Fe2Ni9Zn (P4/mmm)
functional: DFT (r2SCAN)
EFG V<sub>zz</sub> (Fe): 0.12 ×10²¹ V/m²
iron electric field gradient (EFG) asymmetry parameter: 0.00
EFG V<sub>zz</sub> (Zn): 0.34 ×10²¹ V/m²
zinc electric field gradient (EFG) asymmetry parameter: 0.00
Zn NQCC (absolute value): 1.00 MHz
frequency of the uppermost Zn NQR line: 0.300 MHz